Computed values

[r²SCAN] Li₆PdH₈ (No. 225): energy above the hull (EAH) = 61 meV per atom, energy of cohesion = 2.51 eV per atom, D(EF) = 0.10 per eV per atom, bare Sommerfeld coefficient = 3.5 mJ/(mol K²), crystal density = 2.00 g cm⁻³
[r²SCAN] Fe₆NiPt (No. 65): energy above the hull (EAH) = 44 meV per atom, energy of cohesion = 4.89 eV per atom, D(EF) = 0.54 per eV per atom, bare Sommerfeld coefficient = 10.16 mJ/(mol K²), crystal density = 9.91 g cm⁻³, formation enthalpy with spin-orbit coupling = -0.102 eV per atom
[r²SCAN] ZrIrP (No. 189): energy above the hull (EAH) = 72 meV per atom, energy of cohesion = 6.59 eV per atom, D(EF) = 0.78 per eV per atom, bare Sommerfeld coefficient = 5.52 mJ/(mol K²), crystal density = 11.25 g cm⁻³, formation enthalpy with spin-orbit coupling = -1.176 eV per atom
[r²SCAN] Co₄B₃ (No. 15): energy above the hull (EAH) = 76 meV per atom, energy of cohesion = 5.52 eV per atom, D(EF) = 0.23 per eV per atom, bare Sommerfeld coefficient = 3.78 mJ/(mol K²), crystal density = 7.72 g cm⁻³
[r²SCAN] Rb₂(H₃PO₄)(SeO₄) (No. 7): molar heat capacity at constant volume at 50 K = 80 J/(mol K), molar heat capacity at constant volume at 100 K = 130 J/(mol K), molar heat capacity at constant volume at 200 K = 188 J/(mol K), molar heat capacity at constant volume at 298 K = 228 J/(mol K), molar heat capacity at constant volume at 600 K = 300 J/(mol K), molar heat capacity at constant volume at 1000 K = 336 J/(mol K)
[r²SCAN] Y5PdCu4 (P4/mmm): energy above the hull (EAH) = 30 meV per atom, energy of cohesion = 4.38 eV per atom, D(EF) = 0.61 per eV per atom, bare Sommerfeld coefficient = 14.3 mJ/(mol K²), crystal density = 6.39 g cm⁻³
[r²SCAN] La₂Ru₄Ge₃P (No. 99): energy above the hull (EAH) = 3 meV per atom, energy of cohesion = 5.66 eV per atom, D(EF) = 0.39 per eV per atom, bare Sommerfeld coefficient = 9.3 mJ/(mol K²), crystal density = 8.41 g cm⁻³
[r²SCAN] Ti6Nb5Pd (Immm): energy above the hull (EAH) = 73 meV per atom, energy of cohesion = 5.40 eV per atom, D(EF) = 1.41 per eV per atom, bare Sommerfeld coefficient = 39.8 mJ/(mol K²), crystal density = 6.97 g cm⁻³